| formula | functional | energy relative to the zinc blende structure [meV/atom] |
|---|---|---|
| hexagonal gallium(III) phosphide | GFN1-xTB (tight binding) | 7.12 |